Simulation summary

DD-RSH-CAM with spin-orbit coupling run on MgGa2SiAs4 (space group I-42m) finished: calculated DD-RSH-CAM minimum direct gap minus fundamental gap = 0.00 eV